DFT results

- Mn3InO6 [R3]: GGA-PBEsol (remark: not the ground state) total spin moment per formula unit 12.0 μB
- orthorhombic perovskite NaNiF<sub>3</sub>: r2SCAN+U total spin moment per formula unit 0.00 μB
- tetragonal Zn<sub>3</sub>GeP<sub>2</sub>Se<sub>2</sub> [P-4m2]: r2SCAN+rVV10 total spin moment per formula unit 0.00 μB
- orthorhombic CsAuO<sub>2</sub> [Cmcm]: r²SCAN total spin moment per formula unit 0.00 μB
- trigonal HfMo<sub>2</sub>O<sub>8</sub> [P-3m1]: r2SCAN+rVV10 total spin moment per formula unit 0.00 μB
- orthorhombic SrBeO<sub>2</sub> [Cmce]: r²SCAN total spin moment per formula unit 0.00 μB
- bixbyite In<sub>2</sub>O<sub>3</sub>: HSE total spin moment per formula unit 0.00 μB
- NiAs-type CrTe: LDA total spin moment per formula unit 3.53 μB
- tetragonal BaSrZnN<sub>2</sub> [P4/mmm]: r2SCAN+rVV10 total spin moment per formula unit 0.00 μB
- orthorhombic Ti<sub>2</sub>TaNbO<sub>8</sub> [Immm]: RPBE (remark: another spin order may be lower) total spin moment per formula unit 1.71 μB
- tetragonal Al<sub>5</sub>GeSb<sub>4</sub> [I-4]: r2SCAN+rVV10 total spin moment per formula unit 0.00 μB
- tetragonal Ti<sub>8</sub>N<sub>5</sub> [P-4m2]: r²SCAN total spin moment per formula unit 0.00 μB
- tetragonal YNi<sub>2</sub>B<sub>2</sub>C [I4/mmm]: vdW-DF3-opt2 total spin moment per formula unit 0.00 μB
- CaMg2As2 [P-3m1]: r²SCAN total spin moment per formula unit 0.00 μB
- orthorhombic Mn<sub>3</sub>Rh<sub>5</sub> [Amm2]: r²SCAN total spin moment per formula unit 3.30 μB
- trigonal NiIrBeB [P3m1]: r²SCAN total spin moment per formula unit 0.00 μB